Ti4SnC2Sb [P-6m2]
functional: r2SCAN
reflectance dip wavelength: 410 nm
reflectivity at the dip wavelength: 40 %

Ba2Sr2Au [No. 123]
functional: r2SCAN
reflectance dip wavelength: 480 nm
reflectivity at the dip wavelength: 48 %

SrAu [No. 11]
functional: r2SCAN
reflectance dip wavelength: 410 nm
reflectivity at the dip wavelength: 32 %

GdNiO3 [No. 167]
functional: r2SCAN+U
reflectance dip wavelength: 460 nm
reflectivity at the dip wavelength: 11 %

Sc5Ni6Al [Immm]
functional: r2SCAN
reflectance dip wavelength: 520 nm
reflectivity at the dip wavelength: 35 %

YSc2AuC [No. 123]
functional: r2SCAN
reflectance dip wavelength: 570 nm
reflectivity at the dip wavelength: 41 %

ScNi2Rh [No. 123]
functional: r2SCAN
reflectance dip wavelength: 700 nm
reflectivity at the dip wavelength: 52 %

Ca3AgIn3Si2 [No. 189]
functional: r2SCAN
reflectance dip wavelength: 690 nm
reflectivity at the dip wavelength: 52 %

ScHfCoRu [No. 216]
functional: r2SCAN
reflectance dip wavelength: 430 nm
reflectivity at the dip wavelength: 46 %

La2CuGa3 [No. 25]
functional: r2SCAN
reflectance dip wavelength: 560 nm
reflectivity at the dip wavelength: 41 %

TiMnC [No. 189]
functional: r2SCAN
reflectance dip wavelength: 700 nm
reflectivity at the dip wavelength: 51 %

CaRhIrGe2 [No. 119]
functional: r2SCAN
reflectance dip wavelength: 440 nm
reflectivity at the dip wavelength: 38 %

CaNiCu2Ga4 [No. 166]
functional: r2SCAN
reflectance dip wavelength: 510 nm
reflectivity at the dip wavelength: 47 %

BaGaSi [No. 187]
functional: r2SCAN
reflectance dip wavelength: 700 nm
reflectivity at the dip wavelength: 33 %

Y6GeAs5 [No. 12]
functional: r2SCAN
reflectance dip wavelength: 500 nm
reflectivity at the dip wavelength: 30 %

SrLa3Pd8 [R3m]
functional: r2SCAN
reflectance dip wavelength: 510 nm
reflectivity at the dip wavelength: 48 %

ordered Mg2In0.5Ga2.5 [No. 123]
functional: r2SCAN
reflectance dip wavelength: 580 nm
reflectivity at the dip wavelength: 80 %

VCoAl2 [P4/mmm]
functional: r2SCAN
reflectance dip wavelength: 420 nm
reflectivity at the dip wavelength: 41 %

Ba3Cu4Ga2 [C2/m]
functional: r2SCAN
reflectance dip wavelength: 390 nm
reflectivity at the dip wavelength: 34 %

Sc3NiZn8 [No. 160]
functional: r2SCAN
reflectance dip wavelength: 500 nm
reflectivity at the dip wavelength: 52 %

VIrAl2 [No. 225]
functional: r2SCAN
reflectance dip wavelength: 660 nm
reflectivity at the dip wavelength: 27 %

BaPd2Bi [No. 59]
functional: r2SCAN+rVV10
reflectance dip wavelength: 410 nm
reflectivity at the dip wavelength: 31 %

BaNiCuSb2 [No. 119]
functional: r2SCAN
reflectance dip wavelength: 440 nm
reflectivity at the dip wavelength: 35 %